r2SCAN+rVV10 predicts that FeFrSe2 (C2/c, no. 15) has a volume of 33.1 Å³ per atom.
PBEsol with the coupling to phonons predicts that Ti4ScN5 (I4/m, no. 87) has a Sommerfeld coefficient γ of 15.29 mJ/(mol K²).
r²SCAN gives LaCu2 (P6/mmm) a lattice constant a of 4.297 Å and a lattice constant c of 3.872 Å. Experiment gives LaCu2 (P6/mmm) a = 4.346, c = 3.807 Å (AlB2 type, X-ray powder diffraction).
r2SCAN+U predicts that FeMnMg14O16 (Pmmm, no. 47) has a gap slope with pressure of 38.0 meV/GPa, a calculated gap slope with log volume of -6.30 eV, a log moment slope with log volume of 0.08 and a hydrostatic bulk modulus of 166 GPa.
r2SCAN+rVV10 predicts that hexagonal La(0001) deposited on cubic Nb3Pt(111) has a work of separation of 3.28 J/m², a shortest distance across of 2.88 Å and a contact potential of -0.529 eV.
r2SCAN+U+rVV10 gives Al3CuSi2O9 (Cm, no. 8) a barrier to sliding of 2.02 meV/Å² and a barrier to sliding, at the harder gap if there are two of 2.02 meV/Å².
r2SCAN+U gives NpCs3Cl8 (Cc, no. 9) an energy of formation of -2.00 eV per atom.
r2SCAN+rVV10 predicts that C16H12N2O4PbS (P-1) has a bulk modulus of 19 GPa.
r2SCAN+U gives the (10-10) 6H-A phase of NiBa3Sb2O9 surface (top layer half a layer of Ba2Ni2, then O) an outer atoms move out from slab middle (Ni) of -0.56 Å and an outer atoms move out from slab middle (Ba) of -0.07 Å.
r2SCAN + spin-orbit coupling predicts that wurtzite InAs (P63mc) has a valence spin splitting of 0.00 meV, a valence spin splitting coefficient α of 0.11 eV Å, a conduction spin splitting of 5 meV and a conduction spin splitting coefficient α of 1.2 eV Å.
PET-MAD-S 1.6 (machine-learned potential) gives InHg2AgS4 (I-42m, no. 121) an energy of formation of -0.41 eV per atom.
r²SCAN predicts that Rh2MoZr3 (P4/mmm, no. 123) has an energy of formation of -0.59 eV per atom.
r2SCAN+U gives UNaI4Br2 (C2, no. 5) a mean electron mass of 12.00 electron masses.
PBEsol gives IrFe2 (C2/m, no. 12) a volume of 12.1 Å³ per atom.
r²SCAN gives the (110) Al3La2Si surface (Pmm2, no. 25) a surface energy of 1.15 J/m².
r2SCAN+rVV10 predicts that LaB (Cmcm, no. 63) has a volume of 22.1 Å³ per atom.
vdW-DF gives GaAl2ScO6 (R3, no. 146) a calculated band gap of 4.19 eV.
r2SCAN+rVV10 gives GdRbP2S6 (P-1, no. 2) a site moments (Gd) of 6.99 μB.
r²SCAN predicts that AlBiTeO6 (P-31c, no. 163) (temperature: 300) has a lattice thermal conductivity in its best direction at 300 K by the Boltzmann equation in r2SCAN of 7.25 W/(m K), a mean lattice thermal conductivity with one isotope of each element at 300 K by the Boltzmann equation in r2SCAN of 6.56 W/(m K), a share of the heat-carrying phonons' scattering that is by four-phonon collisions at 300 K by the Boltzmann equation in r2SCAN of 7.0 %, a free path beyond which half of the heat is carried at 300 K by the Boltzmann equation in r2SCAN of 21.1 nm, a lattice thermal conductivity along a at 300 K by the Boltzmann equation in r2SCAN of 7.25 W/(m K) and a lattice thermal conductivity along b at 300 K by the Boltzmann equation in r2SCAN of 7.25 W/(m K).
r2SCAN with HSE06 band edges gives Sr-site Tb (TbSr) in SrZr4P6O24 (R-3, no. 148) a zero phonon line (hole capture at charge 0) of 5.25 eV, a relaxation energy (hole capture at charge 0) of 0.75 eV, a mean phonon energy (hole capture at charge 0) of 94 meV, a classical barrier to nonradiative capture (hole capture at charge 0) of 6.79 eV, an emission peak if radiative (hole capture at charge 0) of 4.51 eV and an emission width at 300 K (hole capture at charge 0) of 0.64 eV.
HSE06 gives ScIrS3 (R-3) a calculated least direct gap of 1.77 eV and a calculated band gap with spin-orbit coupling of 1.61 eV.
r²SCAN gives AlMo4Ti5 (P4/mmm, no. 123) a calculated band gap of 0.00 eV.
HSE06 gives the (11-20) surface of B4P3As (P3m1) (8.1 Å film) a surface electron affinity of 4.26 eV.
HSE06 gives an interstitial H atom (H_i) in a-O0.6667Ge0.3333 (site mean, εF = ε_VBM, chemical potential taken from the total energy of the H2 molecule) (remark: this method failed its lab check; a learned potential made the glass) a formation energy (charge +1) of -3.60 eV, a formation energy (charge 0) of 0.68 eV and a formation energy (charge -1) of 4.62 eV.
r2SCAN+rVV10 with HSE06 band edges predicts that rock-salt NiO(100) covered by orthorhombic CsPbBr3(010) has a valence offset (film less substrate) of 0.391 eV and a conduction offset (film less substrate) of -2.57 eV.
AM05 predicts that ScNiAs (F-43m) has a volume of 16.0 Å³ per atom.
r2SCAN+rVV10 predicts that BiSmO2Br2 (P4mm, no. 99) (remark: 4f levels left out) has an energy above hull of 0.0 meV/atom, a density of 7.49 g/cm³ and a formation energy with spin-orbit coupling of -2.203 eV/atom.
r²SCAN gives Cr5Te4Se4 (C2/m) a log moment slope with log volume of 0.52 and a hydrostatic bulk modulus of 48.9 GPa.
r2SCAN shifted to the HSE06 gap gives Zn3Rb2GeP4 (C222, no. 21) a refractive index at 589 nm (along a) of 3.20, a refractive index at 589 nm (along b) of 2.71 and a refractive index at 589 nm (along c) of 3.20.
r2SCAN+rVV10 gives Bi3HfSr (Pbcm, no. 57) a mean Bader charge (Sr) of 1.38 e, a mean Bader charge (Hf) of 1.31 e and a mean Bader charge (Bi) of -0.90 e.
HISS predicts that Sc2YAl2N5 (R3m) has a calculated smallest direct gap of 2.784 eV.
r2SCAN+rVV10 predicts that AcNbO4 (I-4) has a volume of 15.2 Å³ per atom.